Calculated properties

According to GGA-PBEsol, ordered Mg0.5Zn0.5Se in P-4m2 has a unit-cell volume (4 atoms) of 96.69 Å³.
According to HSE, the rubidium lanthanum bismuth sulfide Rb2LaBiS4 in P2/m has a unit-cell volume (8 atoms) of 237.9 Å³.
At the r²SCAN level, Ca2La2Pd15 intermetallic in R-3m shows a unit-cell volume (hexagonal axes, Z = 3) of 1028 Å³.
According to DFT-LDA, the indium gallium arsenide In3GaAs4 in P-4m2 has a unit-cell volume of 212.2 Å³ and a number of formula units Z of 1.
At the PET-OMat-S (machine-learned potential) level, NiAg2Al in F-43m shows a unit-cell volume (16 atoms) of 241.5 Å³ and a volume per atom of 15.10 Å³.
At the CHGNet 0.3.0 (machine-learned potential) level, BaPt2Zn2 intermetallic in I4/mmm shows a unit-cell volume of 215.1 Å³, a number of atoms in the cell of 10 and a volume per atom of 21.51 Å³.
At the r²SCAN level, the lanthanum ruthenium boride LaRu3B2 in P6/mmm shows a unit-cell volume of 81.36 Å³, a number of formula units Z of 1 and a volume per atom of 13.56 Å³.
At the HSE06+D3 level, the strontium calcium iodide Sr2CaI6 in C2/m shows a unit-cell volume (Z = 2) of 826.9 Å³.
According to r²SCAN, Hg5SeS4 in R3m has a unit-cell volume (hexagonal axes) of 801.6 Å³ and a number of formula units Z of 3.
At the HSE level, Ga7P2As2Sb3 in R3m shows a unit-cell volume (hexagonal axes) of 1036 Å³ and a number of formula units Z of 3.
At the PET-OMat-S (machine-learned potential) level, Sc4NiPt2Co in R-3m shows a unit-cell volume (hexagonal axes) of 404.9 Å³ and a number of formula units Z of 3.
According to r²SCAN, the titanium cobalt zinc silicide Ti3Co8ZnSi4 in Pm-3m has a unit-cell volume (16 atoms) of 183.0 Å³ and a volume per atom of 11.44 Å³.
According to r²SCAN, LiAg2 intermetallic in Fd-3m has a unit-cell volume of 463.0 Å³, a number of formula units Z of 8 and a volume per atom of 19.29 Å³.
At the GGA-PBE level, MnPt6Ni5 intermetallic in P4/mmm shows a unit-cell volume (Z = 1) of 163.7 Å³.
According to GGA-PBEsol, SiGe3O8 in P3 has a unit-cell volume of 200.0 Å³ and a number of formula units Z of 1.
According to r2SCAN+rVV10, the potassium cadmium telluride K2Cd3Te4 in Ibam has a unit-cell volume (36 atoms) of 1254 Å³ and a volume per atom of 34.82 Å³.
According to PET-OMAD-S (machine-learned potential), the barium gallium tantalum oxide Ba2GaTaO6 in P4/mmm has a unit-cell volume (10 atoms) of 131.6 Å³.
According to rSCAN, AlB2N3 in Imm2 has a unit-cell volume of 86.65 Å³ and a number of formula units Z of 2.
At the r²SCAN level, the silver gold gallium fluoride Ag2AuGaF6 in C2/m shows a unit-cell volume (Z = 2) of 279.6 Å³.
According to r²SCAN, CdCu2SiSe2Te2 in C2 has a unit-cell volume of 402.1 Å³ and a number of atoms in the cell of 16.
According to GGA-PBEsol, Au2In7Sn intermetallic in P1 has a unit-cell volume of 243.2 Å³ and a number of atoms in the cell of 10.
According to r²SCAN, Nb3VRh4In2 intermetallic in Amm2 has a unit-cell volume of 328.1 Å³ and a number of atoms in the cell of 20.
According to PET-MAD-S 1.6 (machine-learned potential), the hafnium tantalum niobium oxide HfTa2NbO8 in Imm2 has a unit-cell volume (Z = 2) of 286.8 Å³ and a volume per atom of 11.95 Å³.
According to r²SCAN, Ga2Cu2SeTe3 in C2 has a unit-cell volume of 414.1 Å³ and a number of formula units Z of 2.
At the r²SCAN level, AuSn intermetallic in P21/m shows a unit-cell volume of 89.12 Å³ and a number of atoms in the cell of 4.
At the PET-OMat-S (machine-learned potential) level, Ba3SrGe2Te8 in Pm shows a unit-cell volume of 543.4 Å³ and a number of formula units Z of 1.
According to HSE, the lithium iron oxide Li2FeO3 in Fdd2 has a unit-cell volume (Z = 16) of 812.2 Å³ and a volume per atom of 8.460 Å³.
According to r²SCAN, Ba2SrV2O8 in R-3m has a unit-cell volume (hexagonal axes, Z = 3) of 602.5 Å³.
At the r²SCAN level, Y4N2S2Se in C2/m shows a unit-cell volume (18 atoms) of 393.7 Å³.
At the r²SCAN level, the indium niobium oxide InNbO4 in P2/c shows a unit-cell volume (Z = 2) of 145.1 Å³.
According to SevenNet-l3i5 (machine-learned potential), the lanthanum platinum arsenide La2PtAs in Cmcm has a unit-cell volume of 444.2 Å³, a number of atoms in the cell of 16 and a volume per atom of 27.76 Å³.
According to PET-OMat-S (machine-learned potential), the yttrium aluminum nitride Y6AlN7 in I4/mmm has a unit-cell volume (Z = 2) of 394.4 Å³.